DFT results

With r²SCAN, we obtain for Al5Mn3 (P4/mmm) a volume of the conventional unit cell of 114.0 Å³, a number of atoms in the cell of 8 and a volume per atom of 14.25 Å³.

Calculations on FeNa2Br4 (Cmmm) with r²SCAN+rVV10 yield a volume of the conventional unit cell of 379.1 Å³ and a number of atoms in the cell of 14.

With PBEsol+SOC, we obtain for Pt6CaB2 (P6/mmm) a volume of the conventional unit cell (9 atoms) of 144.3 Å³ and a volume per atom of 16.03 Å³.

Calculations on InAlPAs (Pmm2) with GGA-PBEsol yield a volume of the conventional unit cell (8 atoms) of 192.1 Å³.

Calculations on CoPt2NiAl4 (Pm) with DFT-LDA yield a volume of the conventional unit cell of 106.3 Å³ and a number of formula units Z of 1.

Calculations on Sc4Sr3O9 (R3) with r²SCAN+rVV10 yield a volume of the conventional unit cell (hexagonal axes) of 651.4 Å³ and a number of formula units Z of 3.

With GGA-PBEsol, we obtain for RhIr3Ti2Ta2 (Fmmm) a volume of the conventional unit cell of 483.5 Å³, a number of formula units Z of 4 and a volume per atom of 15.11 Å³.

With PET-OMAD-S (machine-learned potential), we obtain for B6P (boron subphosphide) (R-3m) a volume of the conventional unit cell (hexagonal axes, Z = 6) of 364.1 Å³ and a volume per atom of 8.670 Å³.

Calculations on ordered La2S2Te0.5Se0.5 (C2/m) with AM05 yield a volume of the conventional unit cell of 682.6 Å³, a number of atoms in the cell of 20 and a volume per atom of 34.13 Å³.

With GGA-PBE, we obtain for C16 Zr2Ni (I4/mcm) a volume of the conventional unit cell of 221.4 Å³ and a number of atoms in the cell of 12.

Calculations on delafossite copper indium oxide with AM05 yield a volume of the conventional unit cell (hexagonal axes, Z = 3) of 167.1 Å³.

Calculations on Rb2LuAgI6 (Fm-3m) with GGA-PBEsol yield a volume of the conventional unit cell (Z = 4) of 1620 Å³.

With optB88-vdW, we obtain for cubic ReO3 (Pm-3m) a volume of the conventional unit cell (Z = 1) of 53.16 Å³.

With HSEsol, we obtain for CdKAs (P63/mmc) a volume of the conventional unit cell (Z = 2) of 174.7 Å³.

With r²SCAN-L, we obtain for Co2MoTa (Cmmm) a volume of the conventional unit cell (Z = 2) of 107.4 Å³ and a volume per atom of 13.42 Å³.

With r²SCAN+rVV10, we obtain for InSeBr (indium selenobromide) (R3m) a volume of the conventional unit cell (hexagonal axes, 9 atoms) of 255.3 Å³ and a volume per atom of 28.37 Å³.